Calculated properties

triclinic C7H8Cl3N4ORe [P-1, triclinic] | r2SCAN+rVV10 | electron effective mass at 5° from [101]: 8.0 m0 | electron effective mass along a direction 29° from [100]: 9.9 m0 | effective electron mass at 14° to the b* axis: 30 m0
Cs2CePu2Se6 [C2/m] | r2SCAN+rVV10 | effective mass of electrons along the crystallographic b axis: 4.5 m0 | electron effective mass me* along the a direction: 12 m0